Computed values

Ni$_3$Pt$_2$ (C2/m)
functional: DFT-PBEsol
remark: another spin order may be lower
total magnetic moment: 2.92 μB/formula unit

In$_5$MgSr$_6$ (Immm)
functional: DFT-r2SCAN
total magnetic moment: 0.00 μB/formula unit

Cd4TeSeS2 (#82)
functional: r2SCAN+rVV10
total magnetic moment: 0.00 μB/formula unit

GaSb (gallium antimonide) (I4/mmm)
functional: r2SCAN+rVV10
total magnetic moment: 0.00 μB/formula unit

Mn$_8$CaSrAs$_4$ (P2/m)
functional: DFT-HSE06
remark: doubtful: the result may owe much to the strain of another method's geometry; another spin order may be lower
total magnetic moment: 32.83 μB/formula unit

Na3Cr2ZrSe6 (C2/m)
functional: DFT-r2SCAN
total magnetic moment: 7.00 μB/formula unit

VSSe (P$\bar{6}$m2)
functional: PBE+D3(BJ)
remark: another spin order may be lower
total magnetic moment: 0.69 μB/formula unit

BaEu4Y (P4/mmm)
functional: DFT-PBEsol
remark: another spin order may be lower
total magnetic moment: 30.04 μB/formula unit

PdCo$_4$Pt (P2/m)
functional: DFT-r2SCAN
remark: another spin order may be lower
total magnetic moment: 8.11 μB/formula unit

AlSmSF$_4$ (Cmcm)
functional: r2SCAN+rVV10
remark: 4f moments left out
total magnetic moment: 0.00 μB/formula unit

FeCaOS (Cmcm)
functional: AM05
remark: another spin order may be lower
total magnetic moment: 3.98 μB/formula unit

TmLuO$_4$ (P2$_1$/m)
functional: DFT-r2SCAN
remark: 4f moments left out
total magnetic moment: 0.00 μB/formula unit

Heusler MnIr2Al (Fm-3m)
functional: DFT-r2SCAN
remark: other calculations of this phase find no net moment
total magnetic moment: 4.07 μB/formula unit

ReYbBa$_2$O$_6$ (Fm$\bar{3}$m)
functional: DFT-r2SCAN
total magnetic moment: 0.00 μB/formula unit

LaCo6Ni6B6 (R-3m)
functional: DFT-r2SCAN
total magnetic moment: 3.24 μB/formula unit

Ca$_2$K$_3$SbO$_6$ (C2/m)
functional: DFT-r2SCAN
total magnetic moment: 0.00 μB/formula unit

IrLi$_2$N (P6/mmm)
functional: DFT-r2SCAN
total magnetic moment: 0.00 μB/formula unit

PbFCl-type cerium oxychloride (P4/nmm)
functional: MS0
total magnetic moment: 1.00 μB/formula unit

AlFe$_2$Sb (P3m1)
functional: r2SCAN+rVV10
remark: the magnetic order is undecided
total magnetic moment: 0.00 μB/formula unit

FeSc2RuTe6 (Pm)
functional: r2SCAN+rVV10
remark: the magnetic order is undecided
total magnetic moment: 0.12 μB/formula unit

dehydroxylated pyrophyllite (Al$_2$Si$_4$O$_{11}$)
functional: r2SCAN+U+rVV10
total magnetic moment: 0.00 μB/formula unit

FeCoLi$_4$S$_4$ (P$\bar{4}$2m)
functional: DFT-r2SCAN
total magnetic moment: 0.00 μB/formula unit

Ta3W (Immm)
functional: revTPSS
total magnetic moment: 0.00 μB/formula unit

full-Heusler AlCo$_2$Mn
functional: PBEsol+SOC
total magnetic moment: 4.01 μB/formula unit

Pb2TiTcO6 (Amm2)
functional: r2SCAN+U
total magnetic moment: 0.00 μB/formula unit

HfBeTe (Cmcm)
functional: optB86b-vdW
total magnetic moment: 0.00 μB/formula unit

MnCs$_2$PF (P4/nmm)
functional: DFT-r2SCAN
total magnetic moment: 0.00 μB/formula unit

Rh$_2$HfMg (Fm$\bar{3}$m)
functional: DFT-r2SCAN
total magnetic moment: 0.00 μB/formula unit

CrLi$_2$NaO$_4$ (I$\bar{4}$2m)
functional: MN15-L
remark: other calculations of this phase find no net moment
total magnetic moment: 1.00 μB/formula unit

rock-salt chromium nitride (Fm$\bar{3}$m)
functional: SCAN
remark: not the ground state
total magnetic moment: 2.95 μB/formula unit

Fe$_3$O$_4$ (ferroferric oxide) (F$\bar{4}$3m)
functional: DFT-PBEsol
remark: another spin order may be lower
total magnetic moment: 8.53 μB/formula unit

ZnFe$_3$ (Fm$\bar{3}$m)
functional: DFT-PBEsol
total magnetic moment: 6.82 μB/formula unit